DFT-r2SCAN gives MgRh$_2$SnO$_6$ [R3, No. 146] (remark: without LO-TO splitting) a highest optical phonon frequency at Γ of 631 cm-1.
HSEsol predicts that YTaAs [I4/mmm, No. 139] (under biaxial strain of +0.75% in the (001) plane) (remark: without LO-TO splitting) has a highest optical phonon frequency at Γ of 224 cm-1.